Computed values

Na2Li2MgZnTe4 (Cm), +3.6% uniaxial strain along [010], other dimensions held | hybrid DFT (HSE06) | calculated Eg 1.88 eV